First-principles data

Q: What does r²SCAN give for NbBiCa2O6 in R3?
A: The unit-cell volume (hexagonal axes, Z = 3) is 420.0 Å³.

Q: What does r²SCAN+rVV10 give for Ba8AgBi5 in I-4?
A: The unit cell volume is 1182 Å³ and the number of atoms in the cell is 28.

Task: estimate the vdW-DF result for CuAu-I ordered GaInAs2 in P-4m2.
Answer: volume of the conventional unit cell 114.2 Å³ and number of atoms in the cell 4

Q: What does GGA-PBE give for LaIr2 in Fd-3m?
A: The volume of the conventional unit cell is 463.4 Å³ and the number of formula units Z is 8.

Task: estimate the HSE06 result for antimony sulfobromide (SbSBr) in Pnma.
Answer: unit cell volume 348.8 Å³ and number of atoms in the cell 12

Task: estimate the r²SCAN+D4 result for ThTeClF in P2_1/m.
Answer: unit cell volume 194.2 Å³ and number of formula units Z 2

Q: What does r²SCAN+SOC give for AlGa2SbTe3 in Cm?
A: The unit cell volume is 440.6 Å³, the number of atoms in the cell is 14 and the volume per atom is 31.47 Å³.

Task: estimate the r²SCAN result for Cr4Si3 in R-3.
Answer: unit cell volume (hexagonal axes, 42 atoms) 515.8 Å³ and volume per atom 12.28 Å³